First-principles data

| Crystal | Space group | System | Method | Bulk modulus B0 [GPa] | experiment |
|---|---|---|---|---|---|
| orthorhombic Pd3NaSi2 | Imm2 | - | r2SCAN | 115 | - |
| rhombohedral Ti2B2C | R-3m | - | PBE | 248 | - |
| Ru2GaAl3 | C2 | - | r2SCAN | 184 | - |
| trigonal AlMgLiF6 | P-31c | - | r2SCAN | 95 | - |
| MgAgSb | F-43m | at 3 GPa | PBEsol | 81 | - |
| rhombohedral V2ScCsO7 | R3m | - | r2SCAN | 89 | - |
| alpha-CsCl | Pm-3m | - | PET-OMAD-S (machine-learned potential) | 18 | bulk modulus = 18 GPa (cubic, polycrystal, 293 K) |
| orthorhombic NbCuLi2O4 | Cmcm | nonmagnetic calculation | r2SCAN | 54 | - |
| cubic RuSe2 | - | - | PBEsol | 161 | - |
| cubic PtHfSi | F-43m | - | PET-OMat-S (machine-learned potential) | 178 | - |
| cubic ordered K0.5Na0.5 | Pm-3m | - | PBE | 5 | - |
| zinc-blende InP | F-43m | at 2 GPa | PBEsol | 76 | InP (F-43m) at ambient pressure: bulk modulus = 73 GPa |